Computed values

We ran r²SCAN with spin–orbit coupling on free carriers (electrons) in CdZr$_4$(PO$_4$)$_6$ (R$\bar{3}$) (remark: The electrons are so heavy that they may hop rather than move in bands, which the calculation assumes) and found that its thermoelectric power at 300 K and a carrier density of 1e+18 cm⁻³ is -724 μV K⁻¹, its thermoelectric power at 300 K and a carrier density of 1e+19 cm⁻³ is -526 μV K⁻¹ and its thermoelectric power at 300 K and a carrier density of 1e+20 cm⁻³ is -326 μV K⁻¹.
When electrons in BaGe4O9 (P321) is calculated with HSE06 with spin–orbit coupling, the thermoelectric power at 300 K and a carrier density of 1e+18 cm⁻³ is -369 μV K⁻¹, the thermoelectric power at 300 K and a carrier density of 1e+19 cm⁻³ is -182 μV K⁻¹ and the thermoelectric power at 300 K and a carrier density of 1e+20 cm⁻³ is -51 μV K⁻¹.
We ran HSE06 with spin–orbit coupling on holes in C4H12CaO10 (P-1) (remark: The holes are so heavy that they may hop rather than move in bands, which the calculation assumes) and found that its thermoelectric power at 300 K and a carrier density of 1e+18 cm⁻³ is 697 μV K⁻¹, its thermoelectric power at 300 K and a carrier density of 1e+19 cm⁻³ is 498 μV K⁻¹ and its thermoelectric power at 300 K and a carrier density of 1e+20 cm⁻³ is 300 μV K⁻¹.
When free holes in Y$_2$MgF$_8$ (C2/m) is calculated with HSE06 with spin–orbit coupling (remark: The holes are so heavy that they may hop rather than move in bands, which the calculation assumes), the thermoelectric power at 300 K and a carrier density of 1e+18 cm⁻³ is 809 μV K⁻¹, the thermoelectric power at 300 K and a carrier density of 1e+19 cm⁻³ is 610 μV K⁻¹, the thermoelectric power at 300 K and a carrier density of 1e+20 cm⁻³ is 412 μV K⁻¹ and the thermoelectric power at 300 K and a carrier density of 1e+21 cm⁻³ is 211 μV K⁻¹.